First-principles data

Within DFT-r2SCAN, rhombohedral Mg3InGaO6 (R3m) (at 300 K) is found to have an a-axis lattice thermal conductivity of 29 W m⁻¹ K⁻¹, a κL along b of 29 W m⁻¹ K⁻¹ and a κ_lat (c axis) of 11 W m⁻¹ K⁻¹.
tetragonal Au2InO4 (I41/a) was studied in DFT-r2SCAN, where its softest optical mode frequency at q = 0 (negative if unstable) equals 19.63 cm-1.
Within r2SCAN+rVV10, rhombohedral YbOCl (ytterbium oxide chloride) (R-3m) (at 600 K) is found to have a 50% thermal conductivity accumulation frequency at 100 nm grain size of 79 cm-1 and a 90% thermal conductivity accumulation frequency at 100 nm grain size of 141 cm-1.
Within DFT-HSE06, Nb2SiP (P4mm) is found to have a theoretical band-gap energy of 0.00 eV.